Calculated properties

When TiNbB4 [Immm] is calculated with r2SCAN, the net magnetisation is 0.00 μB per formula unit. We ran PBE+U on rhombohedral vanadium trichloride [#148] and found that its total magnetic moment per formula unit is 2.0 μB. We ran r2SCAN on orthorhombic PbCuScS3 (lead copper scandium sulfide) [#63] and found that its total spin moment is 0.00 μB per formula unit. We ran r2SCAN on monoclinic NiMg3P2O9 [#12] (remark: another spin order may be lower) and found that its net magnetisation is 2.00 μB per formula unit.